Calculated properties

r²SCAN+rVV10 predicts that pyrochlore yttrium hafnate [Fd-3m] has a shear modulus of 104 GPa and a Young's modulus (Y) of 263 GPa.